First-principles data

CeN (Fm-3m)
functional: DFT-PBEsol
volume of the conventional unit cell: 124.3 Å³
number of atoms in the cell: 8
volume per atom: 15.54 Å³

tetragonal K2VF4 (I4/mmm, #139)
functional: r2SCAN+U
volume of the conventional unit cell: 222.9 Å³
number of formula units Z: 2

half-Heusler DyPdSb
functional: DFT-r2SCAN
volume of the conventional unit cell: 282.1 Å³
number of atoms in the cell: 12
volume per atom: 23.51 Å³

trigonal Sr2SiMnO6 (P-3m1, #164)
functional: CHGNet 0.3.0 (machine-learned potential)
remark: not the ground state
volume of the conventional unit cell: 125.0 Å³
number of atoms in the cell: 10

rhombohedral NaSbO3 (R-3c, #167)
functional: DFT-r2SCAN
volume of the conventional unit cell (hexagonal axes, Z = 6): 342.9 Å³

trigonal Sc5Ta3B4C6 (P3m1, #156)
functional: DFT-r2SCAN
volume of the conventional unit cell: 201.4 Å³
number of formula units Z: 1

Nd2Co2Al (Immm)
functional: DFT-PBEsol
remark: doubtful
volume of the conventional unit cell: 180.2 Å³
number of formula units Z: 2

rhombohedral Na2Li2TaNb3O12 (R3, #146)
functional: MACE-MPA-0 (machine-learned potential)
volume of the conventional unit cell (hexagonal axes): 714.6 Å³
number of formula units Z: 3

cubic CaYAgAl (F-43m, #216)
functional: DFT-r2SCAN
volume of the conventional unit cell (Z = 4): 392.6 Å³

LiYSe2 (I41/amd)
functional: DFT-PBEsol
volume of the conventional unit cell: 358.9 Å³
number of formula units Z: 4

In(OH)3 (R-3)
functional: HSEsol
volume of the conventional unit cell (hexagonal axes, 84 atoms): 735.0 Å³

orthorhombic Ta2C (Pnma, #62)
functional: SevenNet-l3i5 (machine-learned potential)
volume of the conventional unit cell: 168.7 Å³
number of formula units Z: 4
volume per atom: 14.06 Å³

cubic TiRe (Pm-3m, #221)
functional: DFT-PBE
volume of the conventional unit cell: 30.30 Å³
number of atoms in the cell: 2

ReO3-type MoO3 (Pm-3m, #221)
functional: r2SCAN+U
volume of the conventional unit cell (4 atoms): 54.40 Å³
volume per atom: 13.60 Å³

tetragonal LaCoIrGe2 (I-4m2, #119)
functional: BLYP
volume of the conventional unit cell: 194.3 Å³
number of atoms in the cell: 10
volume per atom: 19.43 Å³

monoclinic SrLuGaSiO6 (P2_1/c, #14)
functional: DFT-r2SCAN
volume of the conventional unit cell (Z = 4): 528.8 Å³

cubic Pu4BiSb3 (Pm-3m, #221)
functional: DFT-PBEsol
volume of the conventional unit cell (Z = 1): 237.6 Å³
volume per atom: 29.70 Å³

trigonal Cd6Se3TeS2 (P31m, #157)
functional: DFT-HSE06
volume of the conventional unit cell (Z = 1): 344.5 Å³

orthorhombic Mg2BeSe3 (Cmc2_1, #36)
functional: DFT-r2SCAN
volume of the conventional unit cell (Z = 4): 549.8 Å³

tetragonal Pb3SnO4 (P4mm, #99)
functional: DFT (LDA)
volume of the conventional unit cell: 146.3 Å³
number of atoms in the cell: 8

tetragonal NaLaVO4 (P4/nmm, #129)
functional: DFT-r2SCAN
volume of the conventional unit cell (Z = 2): 178.9 Å³
volume per atom: 12.78 Å³

orthorhombic MgSb2 (Pna2_1, #33)
functional: MACE-MPA-0 (machine-learned potential)
volume of the conventional unit cell: 433.8 Å³
number of atoms in the cell: 12

Sn2Te2SeS (Pm)
functional: DFT-r2SCAN
volume of the conventional unit cell: 180.1 Å³
number of formula units Z: 1

tetragonal IrSe2 (P4_2/mnm, #136)
functional: LAK
volume of the conventional unit cell: 129.2 Å³
number of atoms in the cell: 6